Computed values

## hexagonal Mg₁₄SnSi [P-6m2]
r²SCAN results
ρλ along the worst axis: 15.6 ×10⁻¹⁶ Ω m²

## tetragonal Nb₄FeBi₂ [I4/mcm]
r²SCAN results
remark: metallic, and in good metals electrons carry most of the heat
K/μ: 1.86
compressional wave velocity: 4.36 km/s
transverse elastic wave velocity v_t: 2.44 km/s
mean sound velocity v_m: 2.72 km/s
T_Debye: 297 K
amorphous limit of the lattice thermal conductivity: 0.69 W/(m·K)

## monoclinic SrGa₄O₇ [C2/c], hole-type charge carriers
HSE06 with spin–orbit coupling results
thermoelectric power at 600 K and a carrier density of 1e+18 cm⁻³: 723 μV K⁻¹
thermoelectric power at 600 K and a carrier density of 1e+19 cm⁻³: 524 μV K⁻¹
thermoelectric power at 600 K and a carrier density of 1e+20 cm⁻³: 324 μV K⁻¹
thermoelectric power at 600 K and a carrier density of 1e+21 cm⁻³: 114 μV K⁻¹

## Ni2In-type calcium fluoride [P6₃/mmc], hole-type charge carriers
r2SCAN with spin–orbit coupling results
maximum power factor per unit relaxation time (PF/τ) at 300 K: 13 ×10¹⁰ W/(m K² s)
maximum power factor per unit relaxation time (PF/τ) at 600 K: 33 ×10¹⁰ W/(m K² s)
maximum power factor per unit relaxation time (PF/τ) at 900 K: 43 ×10¹⁰ W/(m K² s)

## SrCaF4 [P4/mmm], at 600 K
r²SCAN results
κ_lat (a axis): 3.1 W/(m·K)
κ_ph ∥ b: 3.1 W/(m·K)
lattice thermal conductivity κ_l in the c direction: 2.4 W/(m·K)

## FeCo2Sn3As4 [C2/c], no spin
r2SCAN+rVV10 results
theoretical density: 7.79 g/cm3
E_coh per atom: 3.85 eV atom⁻¹
density of states at the Fermi level: 0.348 per eV per atom

## monoclinic Mg₄Cu₃Zn₁₁ [C2/m]
r²SCAN results
volume per atom: 14.9 Å³/atom

## trigonal SrSnSO₆ [P312]
vdW-DF2 results
frequency of the lowest Γ-point optical mode (negative values denote imaginary frequencies): 117.1 cm⁻¹